Computed values

Within PBEsol, rhombohedral Ag2AlGaO4 in R-3m (2 + 2 superlattice) is found to have a formation energy of -1.65 eV/atom.
monoclinic GaAlSSe2 in Cc was studied in LDA, where its formation energy equals -0.77 eV/atom.